Simulation summary

crystal, symmetry, method, remark, result
Ba2InSn8, P-1, r²SCAN, -, volume of the unit cell 350.6 Å³; number of atoms in the cell 11; volume per atom 31.87 Å³
GdLuO₃, "R3̄, #148", HSE06, -, "volume of the unit cell (hexagonal axes, 30 atoms) 435.0 Å³"
LaGaO3, P63/mmc, AM05, -, volume of the unit cell (10 atoms) 140.1 Å³; volume per atom 14.01 Å³
Sn₄Te₃SeH₄I₄, "R3m, #160", r2SCAN+rVV10, -, volume of the unit cell (hexagonal axes) 1297 Å³; number of atoms in the cell 48
AsNiO3, R-3c, PBEsol, not the ground state, volume of the unit cell (hexagonal axes) 319.0 Å³; number of formula units Z 6
Cs₂NaScF₆, "Fm3̄m, #225", LDA, -, volume of the unit cell 632.6 Å³; number of atoms in the cell 40
CaNBr, C2/m, r2SCAN+rVV10, -, volume of the unit cell (Z = 4) 259.8 Å³; volume per atom 21.65 Å³
FeHfF6, P-1, r2SCAN+U, -, volume of the unit cell 121.8 Å³; number of formula units Z 1; volume per atom 15.23 Å³
tetragonal YPO₄, -, PBEsol, -, volume of the unit cell (Z = 4) 284.5 Å³; volume per atom 11.86 Å³
Mg₂ZnSeTe₂, "I4̄m2, #119", HSE06, -, volume of the unit cell (12 atoms) 355.5 Å³
VCl3, C2/c, r2SCAN+U+rVV10, -, volume of the unit cell (Z = 4) 382.1 Å³
AgTlGeF6, P312, HSE06, -, volume of the unit cell 170.7 Å³; number of atoms in the cell 9
PtCu2, P-3m1, PBE, -, volume of the unit cell (Z = 1) 40.33 Å³
CrW₃C₂N₂, "P3m1, #156", PBEsol, -, volume of the unit cell 77.05 Å³; number of formula units Z 1
Cu₂ZnBSe₃Cl, "Pmn2₁, #31", HSE06, -, volume of the unit cell (Z = 2) 325.8 Å³
L12 ScAl₃, -, PET-MAD-S 1.6 (machine-learned potential), -, volume of the unit cell (4 atoms) 68.82 Å³; volume per atom 17.21 Å³
L12 Pt₃Al, -, MEAM (force field), -, volume of the unit cell (Z = 1) 57.93 Å³; volume per atom 14.48 Å³
Co₅Ge₂Si₃, "P2/m, #10", MACE-MPA-0 (machine-learned potential), -, volume of the unit cell 110.9 Å³; number of formula units Z 1; volume per atom 11.09 Å³
Ni₅O₄(AsO₄)₂, "C2/m, #12", r²SCAN, -, volume of the unit cell 400.1 Å³; number of atoms in the cell 38; volume per atom 10.53 Å³
Ti₃WN₆, "R3̄, #148", r²SCAN, -, "volume of the unit cell (hexagonal axes, 60 atoms) 643.8 Å³"
Ca₂In₄SO₇, "R3m, #160", r²SCAN, -, "volume of the unit cell (hexagonal axes, Z = 3) 632.5 Å³"
Zr₂Ag₃PdSn₂, "Pn3̄m, #224", HSE06, -, volume of the unit cell 305.6 Å³; number of atoms in the cell 16; volume per atom 19.10 Å³
Mn(SCN)2, C2/m, r2SCAN+rVV10, -, volume of the unit cell 243.6 Å³; number of atoms in the cell 14
NaTiS₂, "R3̄m, #166", PET-OMat-S (machine-learned potential), -, volume of the unit cell (hexagonal axes) 221.9 Å³; number of atoms in the cell 12